* In4AsP3 in No. 215, In vacancy, at the defect's most favorable μ limit: r2SCAN+rVV10 with HSE06 band edges midgap formation energy 2.67 eV